Calculated properties

r2SCAN predicts that SrAu2GeS4 [I222] has a refractive indices for light polarised (along a) of 2.670, a refractive indices for light polarised (along b) of 2.367 and a refractive indices for light polarised (along c) of 2.492.
PET-OMat-S (machine-learned potential) gives Pt2RbKCs2C4 [Cm] a lowest optical phonon at the zone centre (negative if imaginary) of 27.81 cm⁻¹.
HSE06 predicts that SmCu3Fe4O12 [Im-3] has an electronic permittivity of 7.69, a refractive index of 2.77, a birefringence of 0.000, a reflectance below the gap of 0.221 and an electronic polarisability of 33.2 Å³ per formula unit.
r2SCAN+rVV10 gives a film of CuScS2(11-20) (P3m1) on Si(111) (Fd-3m) a shortest distance across of 2.21 Å.